With MS-B86bl, we obtain for ordered Cd₀.₅Hg₀.₅SnSe₂ [P2/m, monoclinic] (remark: doubtful: it includes the strain energy of another functional's geometry) a formation energy of -0.26 eV/atom.
Calculations on GeSiTe₃ [P-31m, trigonal] with r2SCAN+rVV10 yield a rms displacement along one axis at 0 K (Ge) of 0.051 Å, a rms displacement along one axis at 0 K (Si) of 0.052 Å and a rms displacement along one axis at 0 K (Te) of 0.042 Å.
Calculations on AuInZrS₃ [Cmcm, orthorhombic] with DFT-HSE06 yield a computed band gap of 0.61 eV.
Calculations on HfO₂ [Pmn2₁, orthorhombic] with DFT-r2SCAN yield a lowest optical phonon at the zone centre (negative if imaginary) of 117.1 cm⁻¹, a mean lattice thermal conductivity at 300 K of 12.88 W/(m K) and a mean lattice thermal conductivity at 300 K with a single isotope of each element of 12.92 W/(m K). Experiment gives HfO2 (phase not stated) a thermal conductivity of 1.7 W/(m K).
With DFT-r2SCAN, we obtain for Sr₂ScIrO₆ [C2/m, monoclinic] a computed band gap of 0.00 eV.
Calculations on LiSrAsS3 [P21/c] with DFT-r2SCAN yield an electron mass (at 17° from the normal to the bc plane) of 0.32 m_e, an electron mass (along b) of 0.59 m_e and an electron mass (at 17° from c) of 0.64 m_e.
Calculations on In₃O₂F₅ [Pnma, orthorhombic] (at 300 K) with DFT-r2SCAN yield a median free path (heat carriers) of 15 nm, a median speed (heat carriers) of 2.6 km/s and a median lifetime (heat carriers) of 4.6 ps.
With r2SCAN+D4, we obtain for SbSiTe₃ [R-3, rhombohedral] a volume of 32.8 Å³/atom.
With HISS, we obtain for SrPtP [P-6m2, hexagonal] a volume of 21.8 Å³/atom.
With r2SCAN+rVV10, we obtain for Zn₄S₃Cl₂(001) [I-4m2, tetragonal] (against: ZnS) a surface semilocal ionisation energy of 7.15 eV and a surface semilocal electron affinity of 4.05 eV.
Calculations on ordered BaSn₀.₅Ge₁.₅ [Fmmm, orthorhombic] with DFT-r2SCAN yield a computed band gap with spin-orbit coupling of 0.00 eV.
With r2SCAN+rVV10, we obtain for C₁₀H₁₁Cl₂N₃Pd [P-1, triclinic] an energy above hull of 239 meV/atom, a cohesive energy of 4.73 eV/atom and a density of 1.99 g/cm³.
With r2SCAN+DMFT at 600 K with a fixed double counting, paramagnetic, with an assumed rate for phonons, we obtain for DyZr₃Ir₂ [Fd-3m, cubic] (double counting: fixed, bands: r2scan, kelvin: 600) (remark: with mostly assumed scattering) a resistivity at 600 K by DMFT of 101 μΩ cm and a Seebeck coefficient at 600 K by DMFT of 21.4 μV/K.
Calculations on Y₂CoNiSi₄ [Amm2, orthorhombic] with DFT-r2SCAN yield an interband ε2 (0.5 eV) of 43, an interband ε2 (0.75 eV) of 31, an interband ε2 (1 eV) of 20, an interband ε2 (1.25 eV) of 15, an interband ε2 (1.5 eV) of 13 and an interband ε2 (2 eV) of 15.
With DFT-r2SCAN, we obtain for Ti₂MnFe(110) [Fm-3m, cubic] a work function of 4.43 eV.
With r2SCAN+U, we obtain for CrVO₄ [Imma, orthorhombic] a field gradient Vzz (Cr) of 2.91 ×10²¹ V/m², a field gradient's asymmetry (Cr) of 0.54, a quadrupole coupling size (Cr) of 10.5 MHz, a highest NQR line (Cr) of 5.52 MHz, a field gradient Vzz (V) of -8.88 ×10²¹ V/m² and a field gradient's asymmetry (V) of 0.32.
With DFT-r2SCAN, we obtain for MnAmSe₃ [Cmcm, orthorhombic] a computed band gap with spin-orbit coupling of 0.00 eV.
With DFT-r2SCAN, we obtain for Ru₇B₃ [P6₃mc, hexagonal] (at 600 K) a median free path (heat carriers) of 8.6 nm, a median speed (heat carriers) of 3.0 km/s and a median lifetime (heat carriers) of 2.9 ps.
Calculations on CoAu₃(NH₃)₆(CN)₆·2H₂O [P-1, triclinic] with DFT-HSE06 yield a computed least direct gap of 3.65 eV, a computed band gap with spin-orbit coupling of 3.44 eV and a computed least direct gap with spin-orbit coupling of 3.44 eV.
Calculations on Hg₂ZnSSe₂ [Cmc2₁, orthorhombic] with Stillinger-Weber (force field) yield a bulk modulus of 64 GPa.
Calculations on P63/mmc NiAs(10-11) on R32 Ni3S2(10-11), fit 3 with r2SCAN+rVV10 yield a work of separation of 1.74 J/m², a shortest distance across of 2.18 Å and a contact potential of 0.0110 eV.
Calculations on C₁₆H₁₁IO [P1, triclinic] with HSE06+D3 yield a volume of 11.2 Å³/atom.
With r2SCAN+U, we obtain for BaDyFe₄O₇ [P2₁, monoclinic] a mean Bader basin volume (Ba) of 24.2 Å³, a mean Bader basin volume (Dy) of 13.6 Å³, a mean Bader basin volume (Fe) of 10.9 Å³ and a mean Bader basin volume (O) of 14.2 Å³.
Calculations on ZrVGe [I4/mmm] with DFT-r2SCAN yield a vibrational free energy (50 K) of 37 meV/atom, a vibrational free energy (100 K) of 35 meV/atom, a vibrational free energy (200 K) of 21 meV/atom, a vibrational free energy (298 K) of -4 meV/atom, a vibrational free energy (600 K) of -121 meV/atom and a vibrational free energy (1000 K) of -336 meV/atom.
Calculations on RhTiSbO₆ [P4₂nm, tetragonal] with DFT-HSE06 yield a computed band gap of 2.76 eV.
With r2SCAN+rVV10 with HSE06 band edges, we obtain for Cl on S's site in Rb6InP3S14 [C2/c] (site 8f at 0.07 0.05 0.35) a unpaired electrons (charge +1) of 0.00, a unpaired electrons (charge 0) of 1 and a unpaired electrons (charge -1) of 0.00.
With r2SCAN+rVV10, we obtain for CaSO₄·2H₂O [C2/c, monoclinic] a formation energy of -1.75 eV/atom. Experiment gives CaSO4·2H2O (C2/c) a formation enthalpy of -479.33 kcal/mol for CaSO4(H2O)2, or -1.7321 eV/atom (298 K).
With DFT-HSE06, we obtain for amorphous Si57Ta33Al10 oxynitride with 17% N (remark: a learned potential made the glass) a computed gap with tail states of 3.808 eV.
With DFT-r2SCAN, we obtain for Ni₂Ga₂Si(01-12) [P-3m1, trigonal] (slab: large) an adsorption energy of COOH by r2SCAN of -1.00 eV, an adsorption energy of HCOO by r2SCAN of -1.71 eV and an adsorption energy of COOH less that of HCOO by r2SCAN of 0.71 eV.
Calculations on Mg₄Al₃ [C2/m, monoclinic] with DFT-r2SCAN yield a unscreened plasma energy of free electrons of 8.00 eV, a least unscreened plasma energy over polarisations of 7.22 eV, a lowest plasmon of 12.95 eV, a plasmonic quality −ε1/ε2 at 633 nm of 1.6, a sunlight absorbed by an opaque piece of 14 % and a daylight through a 10 nm film of 13 %.
With DFT-r2SCAN, we obtain for Cs₂H₂Te [C2/c, monoclinic] (-1% biaxial strain in the (010) plane) (remark: doubtful) a hole mass (harmonic mean over directions) of 2.117 m_e.
Calculations on Mg₃RuAg₂In₃ [P-62m, hexagonal] with DFT-r2SCAN yield a bulk modulus of 78 GPa.